Simulation summary

r²SCAN gives Cl<sub>3</sub>GeTl (space group R3m, no. 160) a unit cell volume (hexagonal axes) of 662.6 Å³ and a number of formula units Z of 3. r²SCAN gives the hafnium vanadium niobium nitride HfVNb<sub>2</sub>N<sub>4</sub> (space group Pmm2, no. 25) a unit cell volume (Z = 1) of 82.88 Å³. HSE predicts that the Mo-Rh compound MoRh (space group Cmmm, no. 65) has a unit cell volume of 56.93 Å³ and a number of atoms in the cell of 4. r²SCAN predicts that the bismuth ruthenium sulfide BiRuS (space group P2<sub>1</sub>/c, no. 14) has a unit cell volume of 236.4 Å³ and a number of formula units Z of 4. SevenNet-0 (machine-learned potential) gives Mg2Ge2As3P (space group C2) a unit cell volume of 395.6 Å³, a number of atoms in the cell of 16 and a volume per atom of 24.72 Å³. HSE gives F<sub>7</sub>GeNaZn (space group Ima2, no. 46) a unit cell volume (Z = 4) of 570.4 Å³. r²SCAN+U gives silver manganese phosphate (space group P-1, no. 2) a unit cell volume of 344.7 Å³ and a number of atoms in the cell of 28. GGA-PBEsol predicts that Na2PtCl6 (space group Fm-3m, #225) has a unit cell volume of 853.9 Å³, a number of atoms in the cell of 36 and a volume per atom of 23.72 Å³. GFN1-xTB (tight binding) gives AlB<sub>3</sub>N<sub>4</sub> (space group Pmm2, no. 25) (remark: doubtful: it relaxed to a cell whose proportions differ from the given one's by over 8%) a unit cell volume (Z = 1) of 91.70 Å³ and a volume per atom of 11.46 Å³. r²SCAN+rVV10 gives BiLa<sub>4</sub>S<sub>2</sub>Te (space group Imma, no. 74) a unit cell volume of 956.5 Å³ and a number of formula units Z of 4. GGA-PBE gives Al4Sb3As (space group P-43m) a unit cell volume of 226.7 Å³, a number of formula units Z of 1 and a volume per atom of 28.34 Å³. r²SCAN+rVV10 predicts that Po<sub>3</sub>Sc<sub>2</sub> (space group C2/m, no. 12) has a unit cell volume (Z = 4) of 637.2 Å³. DFT-LDA predicts that the scandium indium gallium oxide ScInGa<sub>2</sub>O<sub>6</sub> (space group P-3m1, no. 164) has a unit cell volume (Z = 1) of 110.6 Å³ and a volume per atom of 11.06 Å³. MACE-MPA-0 (machine-learned potential) gives S-phase Al<sub>2</sub>CuMg a unit cell volume (16 atoms) of 264.0 Å³. GGA-PBEsol gives the Co-Hf-Ga compound Co<sub>2</sub>HfGa<sub>2</sub> (space group I4/mmm, no. 139) a unit cell volume (10 atoms) of 141.7 Å³. GGA-PBE predicts that the cesium platinum iodide Cs<sub>4</sub>PtI<sub>2</sub> (space group Imma, no. 74) has a unit cell volume of 1870 Å³ and a number of formula units Z of 4. r²SCAN predicts that Li3CrU2S6 (space group P-1) has a unit cell volume of 239.5 Å³ and a number of formula units Z of 1. GGA-PBE predicts that the cadmium zinc niobium selenide CdZnNb<sub>2</sub>Se<sub>7</sub> (space group C2, no. 5) has a unit cell volume of 625.1 Å³, a number of atoms in the cell of 22 and a volume per atom of 28.41 Å³. GGA-PBEsol predicts that fluorite-type mercury difluoride has a unit cell volume of 169.9 Å³ and a number of atoms in the cell of 12. r²SCAN predicts that niobium monophosphide (space group P-6m2, no. 187) has a unit cell volume (Z = 1) of 32.04 Å³. OFR2 predicts that the Mg-Ru-Pt-Al compound MgRuPtAl (space group F-43m, no. 216) has a unit cell volume of 223.7 Å³ and a number of formula units Z of 4. PET-MAD-S 1.6 (machine-learned potential) predicts that the tin germanide SnGe (space group F-43m, no. 216) has a unit cell volume of 232.7 Å³ and a number of formula units Z of 4. HSE gives KRhSe2 (space group R3m) a unit cell volume (hexagonal axes, 12 atoms) of 274.5 Å³ and a volume per atom of 22.87 Å³. GFN1-xTB (tight binding) gives C<sub>6</sub>MoSi<sub>5</sub> (space group P3m1, no. 156) a unit cell volume of 141.0 Å³ and a number of formula units Z of 1. r²SCAN predicts that AsHf<sub>2</sub>SiTe<sub>2</sub> (space group P-4m2, no. 115) has a unit cell volume of 143.0 Å³ and a number of formula units Z of 1. PET-MAD-S 1.6 (machine-learned potential) predicts that the potassium sodium mercury arsenide K<sub>2</sub>Na<sub>2</sub>HgAs<sub>2</sub> (space group R-3m, no. 166) has a unit cell volume (hexagonal axes) of 702.5 Å³ and a number of formula units Z of 3. PET-OMat-S (machine-learned potential) predicts that WTi5 (space group C2/m) has a unit cell volume of 203.0 Å³ and a number of formula units Z of 2. r²SCAN gives As<sub>5</sub>BGa<sub>2</sub>In<sub>2</sub> (space group Cm, no. 8) a unit cell volume (20 atoms) of 455.6 Å³. SevenNet-l3i5 (machine-learned potential) gives Nb2CrN3 (space group Immm) a unit cell volume of 123.0 Å³ and a number of atoms in the cell of 12. r²SCAN+U+rVV10 predicts that the chromium titanium chloride CrTiCl<sub>4</sub> (space group C2/c, no. 15) has a unit cell volume of 554.4 Å³, a number of formula units Z of 4 and a volume per atom of 23.10 Å³. HSE predicts that Be3PbS4 (space group P-43m) has a unit cell volume of 151.0 Å³ and a number of atoms in the cell of 8. PET-OMat-S (machine-learned potential) gives the silver chloride Ag<sub>3</sub>Cl<sub>5</sub> (space group C2/m, no. 12) (remark: doubtful: it relaxed to a cell whose proportions differ from the given one's by over 8%) a unit cell volume (Z = 2) of 431.9 Å³.